Simulation summary

| Compound | Space group | System | Functional | E_form [eV/atom] |
|---|---|---|---|---|
| Al4B2As5Sb | P3m1 | - | r²SCAN | -0.15 |
| chalcopyrite GaCuS₂ | - | - | HSE06+D3 | -0.73 |
| Ga₂Na₂GeS₆ | Fdd2 | - | vdW-DF3-opt2 | -0.84 |
| BaMo0.5Sn0.5(PO4)2 | P-1 | random alloy | r2SCAN+U | -2.69 |